Computed values

crystal & symmetry & method & result \\
\hline
Pd₄Ag₂Hg & Immm & DFT-r2SCAN & volume of the conventional unit cell (Z = 2) 227.9 Å³ \\
HfTi₃Mo₂Pt₂ & I4mm & DFT-PBEsol & unit cell volume (16 atoms) 254.0 Å³ \\
orthorhombic iodine & - & rVV10 & cell volume V 331.8 Å³; number of atoms in the cell 8; volume per atom 41.47 Å³ \\
LiYTi₂O₆ & R3 & DFT-PBEsol & cell volume V (hexagonal axes) 324.2 Å³; number of atoms in the cell 30 \\
ThGe2 & Cmmm & DFT-r2SCAN & unit cell volume 282.1 Å³; number of formula units Z 4 \\
MgCdZn₄S₆ & Cm & DFT-r2SCAN & cell volume (24 atoms) 503.3 Å³ \\
sodium uranate(V) & R3c & r²SCAN+U & volume of the unit cell (hexagonal axes, 30 atoms) 430.8 Å³ \\
Ti₂Ge & I4/mcm & DFT-r2SCAN & volume of the conventional unit cell (Z = 4) 193.7 Å³; volume per atom 16.15 Å³ \\
Cs₂RbInF₆ & Fm-3m & DFT-r2SCAN & unit-cell volume (40 atoms) 847.6 Å³ \\
r-boron nitride & - & DFT (LDA) & cell volume V (hexagonal axes) 51.93 Å³; number of formula units Z 3; volume per atom 8.655 Å³ \\
La₅YAg₄ & P4/mmm & DFT-r2SCAN & unit cell volume (Z = 1) 295.0 Å³ \\
WPd₈ & I4/mmm & EAM (force field) & volume of the conventional unit cell 273.5 Å³; number of formula units Z 2 \\